{"formula": "L12 Pt3Ga", "sg": "Pm-3m", "xc": "BLYP", "volume of the unit cell [Å³]": 65.43, "number of atoms in the cell": 4, "volume per atom [Å³]": 16.36}
{"formula": "Be1 C1 O3", "sg": "Ama2", "xc": "PBE0", "cell volume V [Å³]": 207.2, "number of formula units Z": 4}
{"formula": "Pd9InSb2", "sg": "P-3m1", "xc": "LDA", "cell volume V (Z = 1) [Å³]": 185.5}
{"formula": "Mo1 Ru1", "sg": "P4/nmm", "xc": "SOGGA11", "volume of the conventional unit cell (Z = 2) [Å³]": 60.26}
{"formula": "MgScNS", "sg": "P4/mmm", "xc": "LDA", "cell volume [Å³]": 55.53, "number of atoms in the cell": 4}
{"formula": "B1 Be1 Li1 N2", "sg": "Pmm2", "xc": "r2SCAN", "conventional cell volume (Z = 1) [Å³]": 48.80}
{"formula": "Hf3 N2 Sc1", "sg": "P-3m1", "xc": "r2SCAN", "unit cell volume [Å³]": 187.3, "number of atoms in the cell": 12}
{"formula": "B1 In3 N4", "sg": "P-43m", "xc": "rSCAN", "unit cell volume [Å³]": 99.78, "number of atoms in the cell": 8}